{"formula": "Sc₅Au₂Sb", "sg": "I4/mcm, No. 140", "case": "antimony-121 Mössbauer spectra", "xc": "DFT (r2SCAN)", "isomer shift (IS) at the Sb site relative to InSb [mm/s]": 1.70, "Sb quadrupole coupling constant [mm/s]": 3.33, "electric field gradient (EFG) V_zz at antimony nuclei [×10²¹ V/m²]": -7.59, "EFG asymmetry (Sb)": 0.00}
{"formula": "alpha-Bi₄(P₂Se₆)₃", "xc": "r2SCAN+rVV10", "hole density-of-states effective mass [m0]": 2.8, "valence band effective density of states N_v at 300 K [per cm³]": 1.2e+20, "splitting of the top two valence bands [eV]": 0.00}
{"formula": "TbAl3(BO3)4", "sg": "R32", "case": "at 600 K", "xc": "DFT (r2SCAN)", "frequency ω at which the normalized cumulative κ_L reaches 50% [cm⁻¹]": 129, "frequency ω at which the normalized cumulative κ_L reaches 90% [cm⁻¹]": 348}
{"formula": "Heusler FeCo2Ge", "sg": "Fm-3m", "case": "-0.8% uniaxial strain along [111]", "xc": "DFT (PBEsol)", "lowest Γ-point phonon frequency excluding acoustic modes (imaginary reported as negative) [cm⁻¹]": 210.4}